{"compound": "hexagonal LaMg15", "space_group": "P-6m2", "method": "r2SCAN", "electronic density of states at the Fermi level N(E_F) [per eV per atom]": 0.43}
{"compound": "rhombohedral Fe3ZnSb12", "space_group": "R-3", "method": "r2SCAN", "electronic density of states at the Fermi level N(E_F) [per eV per atom]": 0.36}
{"compound": "LaMg2Sn", "space_group": "P4/mmm", "method": "r2SCAN", "electronic density of states at the Fermi level N(E_F) [per eV per atom]": 0.41}
{"compound": "monoclinic La6Sc2Mg", "space_group": "C2/m", "method": "r2SCAN", "electronic density of states at the Fermi level N(E_F) [per eV per atom]": 1.27}
{"compound": "monoclinic Pa3Be2Si4", "space_group": "C2/m", "method": "r2SCAN", "electronic density of states at the Fermi level N(E_F) [per eV per atom]": 0.80}
{"compound": "orthorhombic elemental bismuth", "space_group": "Cmcm", "method": "r²SCAN+rVV10", "electronic density of states at the Fermi level N(E_F) [per eV per atom]": 0.37}
{"compound": "tetragonal SrCa2LaCo", "space_group": "P4/mmm", "method": "r2SCAN", "electronic density of states at the Fermi level N(E_F) [per eV per atom]": 0.56}
{"compound": "tetragonal VPdPt2", "space_group": "P4/mmm", "method": "r2SCAN", "electronic density of states at the Fermi level N(E_F) [per eV per atom]": 0.98}